Simulation summary

Within r²SCAN, V<sub>5</sub>Ru<sub>3</sub> (Cmmm) is found to have an incompressibility of 237 GPa.